With GFN1-xTB (tight binding), we obtain for LiC₆ (P6/mmm, hexagonal) a volume of the unit cell (Z = 1) of 59.61 Å³ and a volume per atom of 8.515 Å³.
With MACE-MPA-0 (machine-learned potential), we obtain for cubic BAs a cell volume V (Z = 4) of 111.0 Å³.
Calculations on Lu₂O₃ (R3̄c, rhombohedral) with r²SCAN yield a unit cell volume (hexagonal axes, Z = 6) of 407.7 Å³.
With HSE06, we obtain for WNiGe (Pnma, orthorhombic) a unit-cell volume (12 atoms) of 160.3 Å³.
With PET-MAD-S 1.6 (machine-learned potential), we obtain for YScZn₆ (P4/mmm, tetragonal) a conventional cell volume (8 atoms) of 141.2 Å³.
Calculations on YIr (Cmcm, orthorhombic) with r²SCAN yield a unit cell volume of 173.4 Å³, a number of formula units Z of 4 and a volume per atom of 21.67 Å³.
With HSEsol, we obtain for Ba₂ZnSeO₆ (Fm3̄m, cubic) a unit-cell volume of 489.7 Å³ and a number of atoms in the cell of 40.
With PBEsol, we obtain for ordered Ga₀.₅Al₀.₅P (P3m1, trigonal) a unit cell volume (4 atoms) of 81.19 Å³ and a volume per atom of 20.30 Å³.